formula, symmetry, case, functional, remark, result
rhombohedral Hf2Co3Ru, "R-3m, no. 166", -, r2SCAN, -, real part of the dielectric constant at a wavelength of 633 nm 1.7; imaginary part of the dielectric constant at a wavelength of 633 nm 31
Sr8AgIn2, C2/m, -, r2SCAN, -, average atomic basin volume of strontium from Bader analysis 28.8 Å³; average atomic basin volume of silver from Bader analysis 72.0 Å³; average atomic basin volume of indium from Bader analysis 72.9 Å³
tetragonal Pm2Be2GeO7, "P-42_1m, no. 113", -, HSE06, 4f levels left out, calculated minimum direct energy gap 6.28 eV
monoclinic W2Au3P5, "Pm, no. 6", spin-unpolarized, r2SCAN+rVV10, -, crystallographic density D_x 11.59 g/cm3; cohesive energy of the solid 4.81 eV per atom; electronic density of states at the Fermi level N(E_F) 0.205 per eV per atom
InS(010)/Cu2MgSiSe4(010) interface, -, -, r2SCAN+rVV10, -, ideal work of separation (W_sep) 0.424 J/m²; shortest nearest-neighbour distance across the interface 2.27 angstrom; interface dipole potential 0.349 eV
orthorhombic Sr3GaP3, "Cmce, no. 64", -, r2SCAN+rVV10, -, 11 component of the elastic stiffness tensor in Voigt notation 96.2 GPa; 12 component of the elastic stiffness tensor in Voigt notation 32.9 GPa; 13 component of the elastic stiffness tensor in Voigt notation 25.1 GPa; 22 component of the elastic stiffness tensor in Voigt notation 90.7 GPa; 23 component of the elastic stiffness tensor in Voigt notation 34.5 GPa; 33 component of the elastic stiffness tensor in Voigt notation 107 GPa
trigonal ordered Rb0.5K2.5As, "P3m1, no. 156", -, HSE06, -, calculated minimum direct energy gap 0.77 eV; calculated E_gap with SO coupling 0.64 eV
orthorhombic TlAlO2, "Ima2, no. 46", -, PBEsol, -, m_e* 0.51 m_e